PET-OMat-S (machine-learned potential) predicts that Nb4CP2N (space group P-3m1, trigonal) (remark: without LO-TO splitting) has a highest Γ-point phonon frequency of 590 cm⁻¹.
HSE gives La on Hg's site in HgBeSe2 (space group I-42d) (remark: further charges may be stable) a (+/0) defect level above the top of the valence band of 1.86 eV and a (+/0) defect level below the bottom of the conduction band of 0.00 eV.
r2SCAN+D3(BJ) predicts that C6H6IP (space group P21/m, monoclinic) has an average volume per atom of 13.4 A^3/atom.
LDA predicts that SiSSe (space group Ima2) (+2% biaxial strain in the (010) plane) (remark: doubtful: it relaxed to a cell whose proportions differ from the given one's by over 8%) has a frequency of the lowest Γ-point optical mode (negative values denote imaginary frequencies) of 59.58 cm⁻¹.
r2SCAN+rVV10 gives RbCeAlS4 (space group P21/m, monoclinic) an electric field gradient (EFG) Vzz at rubidium nuclei of 2.60 ×10²¹ V/m², an asymmetry parameter η of the Rb EFG tensor of 0.73, a modulus of the rubidium nuclear quadrupole coupling e²Qq/h of 8.40 MHz, a highest pure quadrupole resonance frequency of rubidium of 4.56 MHz, an electric field gradient (EFG) Vzz at aluminum nuclei of -1.27 ×10²¹ V/m² and an asymmetry parameter η of the Al EFG tensor of 0.69.
r2SCAN+rVV10 gives K2CuTe2 (space group C2/m, monoclinic) an ε1 at 633 nm of 1.6 and an optical dielectric constant (imaginary part, 633 nm) of 0.25.
mBEEF gives neutral S_Te in ordered ScTe0.5S0.5 (space group R3m, rhombohedral) (28-atom supercell) (remark: doubtful: the average over energy may be far from the value at the Fermi level itself, and can even change the other way) an electronic DOS in a window of about ±0.4 eV centered on the Fermi energy of 0.408 states/eV per atom.
r2SCAN+rVV10 predicts that 121Sb Mössbauer spectroscopy of Tl4RhSbCl12 (space group P4/mmm, tetragonal) has an isomeric shift of Sb referred to InSb of 4.29 mm/s, a quadrupolar coupling constant at the Sb nucleus of -1.41 mm/s, an electric field gradient (EFG) Vzz at antimony nuclei of 3.21 ×10²¹ V/m² and an asymmetry parameter η of the Sb EFG tensor of 0.00.